Computed values

Compound  Symmetry  Case  Theory  Remark  Result
monoclinic SnSr2SbP  P21/m, #11  electrons in the conduction band  HSE06 with spin–orbit coupling  -  Seebeck coefficient at 600 K and a carrier concentration of 1e+18 cm⁻³ -425 μV K⁻¹; Seebeck coefficient at 600 K and a carrier concentration of 1e+19 cm⁻³ -235 μV K⁻¹; Seebeck coefficient at 600 K and a carrier concentration of 1e+20 cm⁻³ -100 μV K⁻¹; Seebeck coefficient at 600 K and a carrier concentration of 1e+21 cm⁻³ -75 μV K⁻¹
rhombohedral strontium tin oxide  R-3c, #167  electrons in the conduction band  r2SCAN with spin–orbit coupling  -  Seebeck coefficient at 600 K and a carrier concentration of 1e+18 cm⁻³ -446 μV K⁻¹; Seebeck coefficient at 600 K and a carrier concentration of 1e+19 cm⁻³ -252 μV K⁻¹; Seebeck coefficient at 600 K and a carrier concentration of 1e+20 cm⁻³ -92 μV K⁻¹
rhombohedral PbSb2Te4  R-3m, #166  electrons in the conduction band  HSE06 with spin–orbit coupling  -  Seebeck coefficient at 600 K and a carrier concentration of 1e+18 cm⁻³ -97 μV K⁻¹; Seebeck coefficient at 600 K and a carrier concentration of 1e+19 cm⁻³ -172 μV K⁻¹; Seebeck coefficient at 600 K and a carrier concentration of 1e+20 cm⁻³ -87 μV K⁻¹
kesterite CZGeS  I-4, #82  electrons in the conduction band  HSE06 with spin–orbit coupling  -  Seebeck coefficient at 600 K and a carrier concentration of 1e+18 cm⁻³ -464 μV K⁻¹; Seebeck coefficient at 600 K and a carrier concentration of 1e+19 cm⁻³ -281 μV K⁻¹; Seebeck coefficient at 600 K and a carrier concentration of 1e+20 cm⁻³ -152 μV K⁻¹; Seebeck coefficient at 600 K and a carrier concentration of 1e+21 cm⁻³ -60 μV K⁻¹
cubic sodium antimony hexafluoride  Fm-3m, #225  p-type conduction  HSE06 with spin–orbit coupling  The holes are so heavy that they may hop rather than move in bands, which the calculation assumes  Seebeck coefficient at 600 K and a carrier concentration of 1e+18 cm⁻³ 884 μV K⁻¹; Seebeck coefficient at 600 K and a carrier concentration of 1e+19 cm⁻³ 685 μV K⁻¹; Seebeck coefficient at 600 K and a carrier concentration of 1e+20 cm⁻³ 487 μV K⁻¹; Seebeck coefficient at 600 K and a carrier concentration of 1e+21 cm⁻³ 288 μV K⁻¹
orthorhombic ZnCu2GeSe2S2  Fmm2, #42  electrons in the conduction band  r2SCAN with spin–orbit coupling  The undoped crystal's own electrons and holes change the coefficient by 10 μV/K or more up to 10¹⁸ per cm³ at 600 K and up to 10¹⁹ at 900 K, and the second set's often at heavier doping and lower temperature too. Those values hang on the gap, and on giving electrons and holes the same relaxation time. r2SCAN usually makes a gap too narrow. HSE06 gives these bands a gap of 1.13 eV  Seebeck coefficient at 600 K and a carrier concentration of 1e+18 cm⁻³ -334 μV K⁻¹; Seebeck coefficient at 600 K and a carrier concentration of 1e+19 cm⁻³ -224 μV K⁻¹; Seebeck coefficient at 600 K and a carrier concentration of 1e+20 cm⁻³ -119 μV K⁻¹
orthorhombic Zn3CdSe4  Amm2, #38  electrons in the conduction band  HSE06 with spin–orbit coupling  -  Seebeck coefficient at 600 K and a carrier concentration of 1e+18 cm⁻³ -327 μV K⁻¹; Seebeck coefficient at 600 K and a carrier concentration of 1e+19 cm⁻³ -148 μV K⁻¹; Seebeck coefficient at 600 K and a carrier concentration of 1e+20 cm⁻³ -44 μV K⁻¹
tetragonal SnHgTl2Te4  I-42m, #121  electrons in the conduction band  r2SCAN with spin–orbit coupling  The undoped crystal's own electrons and holes change the coefficient by 10 μV/K or more up to 10¹⁸ per cm³ at 300 K, up to 10¹⁹ at 600 K and up to 10¹⁹ at 900 K, and the second set's often at heavier doping and lower temperature too. Those values hang on the gap, and on giving electrons and holes the same relaxation time. r2SCAN usually makes a gap too narrow. HSE06 gives these bands a gap of 0.38 eV  Seebeck coefficient at 600 K and a carrier concentration of 1e+18 cm⁻³ -178 μV K⁻¹; Seebeck coefficient at 600 K and a carrier concentration of 1e+19 cm⁻³ -236 μV K⁻¹; Seebeck coefficient at 600 K and a carrier concentration of 1e+20 cm⁻³ -123 μV K⁻¹; Seebeck coefficient at 600 K and a carrier concentration of 1e+21 cm⁻³ -63 μV K⁻¹